[Boltzmann equation in r²SCAN, with Mn's mass set to 300] Co4MnS8 (cobalt manganese sulfide) (F-43m), temperature: 300, mass of: Mn, mass: 300.0 (remark: without scattering by electrons or spins; metallic, and in good metals electrons carry most of the heat; the lattice part leaves out scattering by electrons, so may be too high): lattice thermal conductivity along b at 300 K by the Boltzmann equation in r2SCAN, with one element's mass changed = 9.28 W/(m K), lattice thermal conductivity along c at 300 K by the Boltzmann equation in r2SCAN, with one element's mass changed = 9.28 W/(m K)